Pd₄SiGe (#187) | DFT (PBEsol) | cell volume: 85.37 Å³ | number of formula units Z: 1 | volume per atom: 14.23 Å³
ScSbS (#129) | PET-OMat-S (machine-learned potential) | volume of the conventional unit cell (Z = 2): 132.1 Å³